{"formula": "In3Al2As4Sb", "sg": "R3m, No. 160", "xc": "PBE+D3", "conventional cell volume (hexagonal axes, 30 atoms) [Å³]": 838.0}
{"formula": "Ni3Ag2Cu3In4", "sg": "P3m1, No. 156", "xc": "GGA-PBEsol", "conventional cell volume [Å³]": 180.8, "number of atoms in the cell": 12}
{"formula": "VF3Cl", "sg": "Pm-3m", "xc": "r²SCAN", "conventional cell volume (Z = 1) [Å³]": 61.59, "volume per atom [Å³]": 12.32}
{"formula": "CuCr2S4 (copper thiochromite)", "sg": "Fd-3m, No. 227", "xc": "r²SCAN", "conventional cell volume (Z = 8) [Å³]": 952.0}